orthorhombic RuY3Si3 (No. 62) by r2SCAN → Y 4d PDOS at EF (states/eV/Y atom) 0.46, Ru 4d PDOS at EF (states/eV/Ru atom) 0.70, Si 3p PDOS at EF (states/eV/Si atom) 0.19
monoclinic BiZr3 (No. 11) by r2SCAN → Bi-site Vzz -17.1 ×10²¹ V/m², Bi-site field-gradient asymmetry parameter 0.91, size of the Bi NMR quadrupolar coupling CQ 174 MHz, highest zero-field quadrupole resonance frequency of the Bi nuclei 27.0 MHz
SrGeO3 (P212121) by r2SCAN → elastic modulus c11 76.9 GPa, elastic modulus c12 52.1 GPa, elastic modulus c13 37.1 GPa, elastic modulus c22 112 GPa, elastic modulus c23 35.1 GPa, elastic modulus c33 101 GPa
cubic Gd2CaO4 (No. 227) by r2SCAN → frequency-pressure slope of the highest phonon mode 6.0 cm-1/GPa, Grüneisen parameter γi of the highest-wavenumber mode 1.26, lowest mode gamma of vibrations at 50 cm-1 or higher -1.7, bulk modulus (K) 114 GPa
monoclinic Cu2Sc6O (No. 14) by r2SCAN → Cu-site Vzz 1.63 ×10²¹ V/m², Cu-site field-gradient asymmetry parameter 0.81, size of the Cu NMR quadrupolar coupling CQ 8.69 MHz, highest zero-field quadrupole resonance frequency of the Cu nuclei 4.79 MHz, O-site Vzz -0.24 ×10²¹ V/m², O-site field-gradient asymmetry parameter 0.72
tetragonal Ba2GeSb4S10 (No. 135), missing Sb atom, Wyckoff position 8h (0.13, 0.41, 0) by r2SCAN+rVV10 with HSE06 band edges (remark: further charges may be stable) → transition level (-/+) above Ev 0.94 eV, transition level (-/+) below Ec 0.92 eV, transition level (3-/-) above Ev 1.07 eV, transition level (3-/-) below Ec 0.79 eV
monoclinic Ni2Pt5Co2Pd (No. 10) by PBEsol+SOC → theoretical band gap 0.00 eV
tetragonal Mn2Ce2RaO7 (No. 139) by r2SCAN+U → theoretical E_CBM − E_VBM in the gapped spin channel 3.15 eV
γ-YDS, (010) slab by r2SCAN → surface IP 6.67 eV
rhombohedral AcCu3Cs2F12 (No. 166) by r2SCAN → Ac 5f orbital occupancy per atom 0.4, band center ε_5f − EF of occupied Ac states -4.36 eV, F 2p orbital occupancy per atom 5.6, band center ε_2p − EF of occupied F states -4.00 eV
CaMg3Ni (Cmmm) by r2SCAN → elastic modulus c44 35.0 GPa, elastic modulus c55 39.8 GPa, elastic modulus c66 20.2 GPa
cubic AlCuLaCa (No. 216) by r2SCAN → Al 3p orbital occupancy per atom 2.6, band center ε_3p − EF of occupied Al states -1.20 eV
La8Ge3Te4S (R-3m) by r2SCAN+rVV10 → ε2^inter(0.5 eV) 2.4, ε2^inter(0.75 eV) 1.3, ε2^inter(1 eV) 3.6, ε2^inter(1.25 eV) 8.4, ε2^inter(1.5 eV) 8.9, ε2^inter(2 eV) 7.0
trigonal TaSnTiSe6 (No. 156), +1% (10-10) biaxial strain by rev-vdW-DF2 → N(E) within ~0.2 eV of EF 0.368 states/eV per atom
zircon-type hafnium orthosilicate, migration of the Co interstitial, net charge 0, unpaired electrons: 1 by r2SCAN → energy barrier for migration along [0 0 1] 0.53 eV, activation barrier for 3D migration (upper bound) 2.18 eV
ZnMo2O7 (P21) by r2SCAN → static dielectric constant 7.1
orthorhombic CuAsF7 (No. 74) by r2SCAN → elastic modulus c11 93.3 GPa, elastic modulus c12 19.3 GPa, elastic modulus c13 10.0 GPa, elastic modulus c22 59.9 GPa, elastic modulus c23 14.9 GPa, elastic modulus c33 10.5 GPa
orthorhombic ZnMg2O3 (No. 71), temperature: 300, mass of: Zn, mass: 24.3 by Boltzmann equation in r2SCAN, with Zn's mass set to 24.3 → off-diagonal share of the phonon thermal conductivity at room temperature from r2SCAN Boltzmann transport with one atomic species assigned a different mass 2.84 %, four-phonon scattering fraction for heat-carrying modes at room temperature from the Boltzmann transport equation with r2SCAN and an altered atomic mass for one element 10.8 %, κ-weighted median phonon MFP at room temperature with mass substitution on one element (Boltzmann transport, r2SCAN meta-GGA) 42.8 nm, a-axis lattice thermal conductivity κ_lat at room temperature with mass substitution on one element (r2SCAN, phonon BTE) 32.34 W/(m·K), b-direction κph at room temperature from the Peierls–Boltzmann equation at the r²SCAN level, with one element assigned a different atomic mass 27.25 W/(m·K), κL along c at room temperature (r2SCAN BTE, mass of one atomic species changed) 28.95 W/(m·K)
hexagonal WHf2B6 (No. 191) by r2SCAN → resistivity–mean free path product along the worst axis 9.85 ×10⁻¹⁶ Ω m², transport spin polarization -15 %
orthorhombic SnVSb (No. 70) by r2SCAN → plasma frequency 1.90 eV, rms Fermi velocity ⟨v_F²⟩^(1/2) 2.56 ×10⁵ m/s, ρ0λ product 38.1 ×10⁻¹⁶ Ω m², lowest free-carrier plasma energy 1.39 eV, maximum plasma frequency 2.17 eV, ρλ product along the best axis 31.7 ×10⁻¹⁶ Ω m²
Pd (001) on top of TiN (110) by r2SCAN+rVV10 → work of separation W_sep 3.47 J m⁻², work of adhesion Wad (at most 2γ_metal) 3.47 J m⁻², contact angle (CA) 49 deg, metal–substrate distance 2.01 Å
tetragonal Pd6KSe2 (No. 123) by r2SCAN → compression modulus 61 GPa
Ba2ZnMoN4 (Pmmn) by r2SCAN (remark: has imaginary modes) → largest imaginary phonon frequency -36 cm⁻¹, ω_max 924 cm⁻¹, highest LO phonon frequency at Γ 924 cm⁻¹
orthorhombic GaLa4N2 (No. 63) by r2SCAN → Ga 4p orbital occupancy per atom 2.1, band center ε_4p − EF of occupied Ga states -0.96 eV, N 2p orbital occupancy per atom 4.0, band center ε_2p − EF of occupied N states -2.76 eV
Ca2Ru2Ga (Immm) by r2SCAN → density of states at the Fermi energy 0.39 per eV per atom
triclinic AuCe2P2O (No. 2), calculated at 300 K by r2SCAN → lattice heat conductivity 2.9 W/(m·K), isotopically pure lattice thermal conductivity 2.9 W/(m·K), lattice thermal conductivity at a crystallite size of 100 nm 1.8 W/(m·K), phononic thermal diffusivity 1.5 mm²/s, CV 1.86 MJ/(m³ K), anharmonic phonon line width in % of frequency (heat-capacity-weighted average) 2.0
orthorhombic silicon monotelluride (No. 74) by r2SCAN+rVV10 → theoretical band gap 0.00 eV [measured: SiTe (amorphous): optical gap = 1.24 eV (mobility edge to mobility edge transition, pump-probe reflectivity)]
WTc4Si3 (I4/mcm), (111) surface by r2SCAN → workfunction 4.56 eV
monoclinic Sn3Se2S2 (No. 12) by r2SCAN+rVV10 → Se-site Vzz -24.8 ×10²¹ V/m², Se-site field-gradient asymmetry parameter 0.63, S-site Vzz 4.72 ×10²¹ V/m², S-site field-gradient asymmetry parameter 0.53, size of the S NMR quadrupolar coupling CQ 7.92 MHz, highest zero-field quadrupole resonance frequency of the S nuclei 4.14 MHz
tetragonal sodium tetrafluoroaurate(III) (No. 140) by r2SCAN → conduction-band effective mass 2.80 mₑ
monoclinic AgKRbH3 (No. 11) by r2SCAN → energy separation between the two highest valence bands 0.04 eV
monoclinic MoSn2O6 (No. 9) by r2SCAN+U → formation energy from the elements -1.98 eV per atom